Simulation summary

compound; symmetry; functional; remark; result
Cr2Os6C; P-3m1; r2SCAN; -; "maximum local magnetic moment 0.99 Bohr magnetons; μ_0M_s 0.00 T; abs(P(EF)) 0.00 %; magnetic energy difference ΔE = E_other − EFM (lowest-energy other order) -22.8 meV per magnetic atom"
CoAg7; Fm-3m; PBEsol+DMFT; not the ground state; "largest paramagnetic-state d-shell local moment at long times 1.890 Bohr magnetons; largest unscreened (instantaneous) d-shell local moment 1.964 Bohr magnetons"